DFT results

Formula; Space group; Method; Unit cell volume (26 atoms) [Å³]
Cu₈Ni₄Y; I4/mmm, tetragonal; r2SCAN; 323.7